First-principles data

Formula; Symmetry; Method; Cell volume [Å³]; Number of atoms in the cell
RbTiO(PO4); Pna21; HSE06+D3; 868.5; 64
KZnSb; P-6m2; PBEsol; 92.55; 3